DFT results

* InGa3PBi3 [Pmm2]: r2SCAN unit cell volume 241.6 Å³, number of atoms in the cell 8, volume per atom 30.21 Å³
* D03 Mg3La: SevenNet-0 (machine-learned potential) unit cell volume 420.4 Å³, number of atoms in the cell 16
* ordered Li0.5Na0.5TaO3 [Amm2]: r2SCAN+rVV10 unit cell volume (20 atoms) 245.0 Å³, volume per atom 12.25 Å³
* Fe4O3S3 [R32]: PET-OMat-S (machine-learned potential) (remark: not the ground state) unit cell volume (hexagonal axes) 436.3 Å³, number of formula units Z 3, volume per atom 14.54 Å³
* Nb3Se [Pm-3n]: PBEsol unit cell volume (8 atoms) 131.6 Å³
* PbTiSe3 [P-1]: PBEsol unit cell volume (10 atoms) 240.8 Å³
* Si5C3Sn2 [Cm]: PBEsol unit cell volume 314.4 Å³, number of atoms in the cell 20
* Bi3InSc2 [P-6m2]: PBE unit cell volume 178.4 Å³, number of formula units Z 1
* LiN3 [C2/m]: r2SCAN+rVV10 unit cell volume (Z = 2) 83.28 Å³
* PtPd7Co [Imm2]: PET-OMat-S (machine-learned potential) unit cell volume 268.4 Å³, number of formula units Z 2
* alpha-magnesium chloride: PBE+D3(BJ) unit cell volume (hexagonal axes, 9 atoms) 199.1 Å³
* NiCoTa2Si2 [R-3m]: PBEsol unit cell volume (hexagonal axes) 270.9 Å³, number of formula units Z 3
* Cu2Ni3Ca [P6/mmm]: revTPSS unit cell volume 81.18 Å³, number of atoms in the cell 6
* ZnCd5SeS3Te2 [Cm]: HSE06 unit cell volume 675.0 Å³, number of formula units Z 2
* C16H11BrO [P21/c]: PET-OMat-S+D3(BJ) (machine-learned potential) unit cell volume (116 atoms) 1184 Å³
* SnAuMgLi [F-43m]: r2SCAN unit cell volume (Z = 4) 290.9 Å³, volume per atom 18.18 Å³
* YbSr2SbBr3 [P4/mmm]: r2SCAN+rVV10 unit cell volume 246.7 Å³, number of atoms in the cell 7
* Pd6TeSe [Amm2]: r2SCAN unit cell volume 264.2 Å³, number of formula units Z 2
* Ni2Ti6N [C2/m]: SevenNet-0 (machine-learned potential) unit cell volume 246.9 Å³, number of atoms in the cell 18
* Ag2Ni3Y [P6/mmm]: PBEsol unit cell volume (6 atoms) 93.03 Å³
* V3PbO4F6 [Fm-3m]: PBE+U unit cell volume (112 atoms) 1152 Å³
* Ca2YRuO6 [Pc]: r2SCAN unit cell volume 252.4 Å³, number of atoms in the cell 20, volume per atom 12.62 Å³
* Au3Ba2Na [P-3m1]: r2SCAN unit cell volume 177.2 Å³, number of formula units Z 1
* TiCo4Au [F-43m]: r2SCAN+rVV10 (remark: doubtful) unit cell volume 301.4 Å³, number of atoms in the cell 24
* W2Mo3S10 [Cm]: SevenNet-0+D3(BJ) (machine-learned potential) unit cell volume 517.4 Å³, number of formula units Z 2
* AlGd2SbO7 [Imma]: r2SCAN unit cell volume (Z = 4) 528.0 Å³, volume per atom 12.00 Å³
* Sr2ZrTaO6 [Fm-3m]: MACE-MPA-0 (machine-learned potential) unit cell volume (40 atoms) 560.1 Å³
* Rb2LiGaF6 [Fm-3m]: PET-OMat-S (machine-learned potential) unit cell volume (Z = 4) 576.5 Å³
* sodium oxide [P42/mnm]: MACE-MPA-0 (machine-learned potential) unit cell volume (6 atoms) 102.3 Å³, volume per atom 17.05 Å³
* W3Hf3C2N4 [P321]: LDA unit cell volume (Z = 1) 128.4 Å³
* Pd3K2Te4 [Fmmm]: r2SCAN+rVV10+SOC unit cell volume 1049 Å³, number of atoms in the cell 36, volume per atom 29.13 Å³
* monoclinic hafnium oxide [P21/c]: PBE unit cell volume (12 atoms) 140.8 Å³, volume per atom 11.73 Å³